First-principles data

monoclinic Ga$_4$InN$_6$Y [#8] by DFT-PBE => unit cell volume (24 atoms) 319.5 Å³, volume per atom 13.31 Å³
CsCl-type RuTi by DFT-PBEsol => unit cell volume 28.20 Å³, number of atoms in the cell 2, volume per atom 14.10 Å³
hexagonal CuRh [#187] by DFT (LDA) => volume of the conventional unit cell (Z = 1) 24.79 Å³
cubic AgPt$_4$Y [#216] by optB88-vdW => unit cell volume (Z = 4) 435.4 Å³
hexagonal Al$_3$LaPd$_2$ [#191] by DFT-r2SCAN => unit cell volume (Z = 1) 111.5 Å³
Hg3S2Se [P3m1] by DFT (LDA) => unit cell volume 154.7 Å³, number of atoms in the cell 6, volume per atom 25.78 Å³
monoclinic silicon telluride [#15] by rev-vdW-DF2 => cell volume 641.0 Å³, number of atoms in the cell 20
rhombohedral HgP$_2$Rb$_4$ [#166] by DFT-HSE06 => volume of the conventional unit cell (hexagonal axes) 853.0 Å³, number of formula units Z 3
orthorhombic Si$_2$TiZr [#31] by PET-OMAD-S (machine-learned potential) => volume of the unit cell 127.2 Å³, number of formula units Z 2
monoclinic AlN$_3$SiSr [#4] by DFT-r2SCAN => cell volume 146.6 Å³, number of formula units Z 2
trigonal C$_6$NbSi$_5$ [#156] by DFT-PBE => cell volume V 133.5 Å³, number of formula units Z 1, volume per atom 11.12 Å³
tetragonal Li$_2$MgPbSe$_4$ [#82] by r2SCAN+rVV10 => cell volume 417.3 Å³, number of formula units Z 2